Computed values

Formula & Space group & Method & Result \\
\hline
HgIr$_2$S$_4$ & Fd$\bar{3}$m & r2SCAN & cell volume V (Z = 8) 1075 Å³; volume per atom 19.19 Å³ \\
BaCa$_3$Ni$_6$Cu$_2$ & R3m & MACE-MPA-0 (machine-learned potential) & volume of the conventional unit cell (hexagonal axes) 604.5 Å³; number of formula units Z 3 \\
Li$_4$LuMgP$_3$ & R3m & r²SCAN+rVV10 & unit cell volume (hexagonal axes) 435.2 Å³; number of atoms in the cell 27; volume per atom 16.12 Å³ \\
scheelite-type zirconium silicate & - & PET-OMat-S (machine-learned potential) & unit cell volume (Z = 4) 241.7 Å³; volume per atom 10.07 Å³ \\